* SbGaO3 (Cm): MACE-MPA-0 (machine-learned potential) lowest optical phonon at the zone centre (negative if imaginary) 140.6 cm⁻¹
* TaCu2 (P63/mmc): hybrid DFT (HSE06) volume 14.0 Å³/atom
* Mg2ZnWO6 (R3): DFT (r2SCAN) elastic constant (C15) -6.6 GPa
* MgGeO3 (R3), -2.4% biaxial strain in the (0001) plane: hybrid DFT (HSE06) strain normal to the (0001) plane 1.464 %
* CaLaBi (I4/mmm): r2SCAN+rVV10 site moments (La) 0.26 μB
* film of hexagonal AlN(11-20) on monoclinic GdNbO4(010): r2SCAN+rVV10 with HSE06 band edges (remark: 4f levels left out) valence offset (film less substrate) 1.14 eV, conduction offset (film less substrate) 1.59 eV
* C10H10MnN8O6 (P-1): r2SCAN+rVV10 nearest neighbours (O–H) 0.98 Å, nearest neighbours (N–H) 1.04 Å, nearest neighbours (C–H) 1.08 Å, nearest neighbours (C–O) 1.26 Å, nearest neighbours (C–N) 1.33 Å, nearest neighbours (Mn–O) 2.16 Å
* LaHf2Ni9 (R-3m): DFT (r2SCAN) states at the Fermi level 0.75 per eV per atom
* LiCaAs (Pnma): r2SCAN+rVV10 net moment 0.00 μB/atom
* ScNi4Al3 (R-3m): DFT (r2SCAN) permittivity at 633 nm (ε1) -1.8, permittivity at 633 nm (ε2) 13
* Ba2YAlS5 (Cmc21), at 600 K: r2SCAN+rVV10 lattice thermal conductivity (a) 2.4 W/(m K), lattice thermal conductivity (b) 0.79 W/(m K), lattice thermal conductivity (c) 1.1 W/(m K)
* LaAu4Sn12 (Im-3): DFT (r2SCAN) calculated band gap 0.00 eV
* A-site-ordered perovskite SrCu3Ti4O12: hybrid DFT (HSE06) calculated least direct gap 3.32 eV
* V3OF11 (P1): r2SCAN+U+rVV10 density 3.42 g/cm³
* rock-salt ScN (Fm-3m): hybrid DFT (HSE06) calculated least direct gap 2.01 eV; vs experiment: smallest direct gap 2.1 eV (rock-salt)
* Ca2B6O11 (P21/c), V(B), site 4e at 0.2 0.24 0.31: hybrid DFT (HSE06) (remark: further charges may be stable) transition level above valence band (-1/-3) 3.02 eV, transition level below conduction band (-1/-3) 4.50 eV
* AgVF6 (P42/mcm): DFT (r2SCAN) mean electron mass 24.00 m_e
* BaAu3Ge (I4mm): DFT (PBEsol) volume 22.9 Å³/atom
* CaAgAs (P-6m2): DFT (r2SCAN) elastic constant C13 15.93 GPa, elastic constant C33 92.30 GPa, elastic constant C44 15.91 GPa, Poisson's ratio (Hill average) 0.312, longitudinal speed of sound in a polycrystal 4.200 km/s, transverse speed of sound in a polycrystal 2.196 km/s
* NbPdSi (Pnma), neutral Si vacancy, Si-rich: DFT (r2SCAN) unrelaxed formation energy 3.13 eV, change of net moment 0.0 μB
* awaruite (FeNi3), dilute V solute: DFT (r2SCAN) (remark: it replaces Fe) heat of solution at saturation 0.39 eV, change of volume 0.4 Å³ per solute atom, solute moment 0.2 μB
* Cs2CuTe2 (C2/m): DFT (PBEsol) volume 37.0 Å³/atom
* HfZrAu2Ga2 (P-6m2): DFT (r2SCAN) permittivity at 633 nm (ε1) 14, permittivity at 633 nm (ε2) 26
* AsTeSe3 (P21/m): r2SCAN+rVV10 mean Bader basin volume (As) 18.8 Å³, mean Bader basin volume (Te) 26.4 Å³, mean Bader basin volume (Se) 28.7 Å³
* ZrSn2S4Se2 (Cm), +0.75% biaxial strain in the (010) plane: r2SCAN+D3(BJ) lowest optical phonon at the zone centre (negative if imaginary) 40.88 cm⁻¹
* anti-Ruddlesden–Popper Ca4As2O, -1.5% biaxial strain in the (100) plane: DFT (r2SCAN) hole mass (harmonic mean over directions) 0.397 m_e, energy relative to the unstrained cell 5.203 meV/atom, mean in-plane stress, positive in tension -2.406 GPa
* Ca4CuAgN2 (Amm2): DFT (r2SCAN) (remark: metallic, and in good metals electrons carry most of the heat) bulk over shear modulus 1.68, longitudinal sound speed 5.11 km/s, transverse sound speed 2.94 km/s, mean sound speed 3.27 km/s, Debye temperature 361 K, minimum lattice thermal conductivity 0.84 W/(m K)
* Ta3Mo3N4 (P4mm): DFT (r2SCAN) states at Fermi level with spin-orbit coupling 0.30 per eV per atom
* film of tetragonal Ba2ZnN2(110) on hexagonal MoSe2(0001): r2SCAN+rVV10 with HSE06 band edges valence offset (film less substrate) 0.662 eV, conduction offset (film less substrate) 0.444 eV
* glassy AlMgYOxNy (Al:Mg:Y = 51:29:20, O:N = 77:23): r2SCAN+rVV10 (remark: a learned potential made the glass) electronic dielectric constant 3.43, static dielectric constant 10.9
* SrAg2P4O12 (P4/nbm): DFT (r2SCAN) electron density of states mass 0.50 m_e, effective density of conduction states at 300 K 8.8e+18 per cm³, distance to the next conduction band 1.34 eV, hole mass 3.2 m_e, hole density of states mass 4.7 m_e, effective density of valence states at 300 K 2.6e+20 per cm³
* Ca5Al3 (I4/mcm): DFT (r2SCAN) net moment 0.01 μB/atom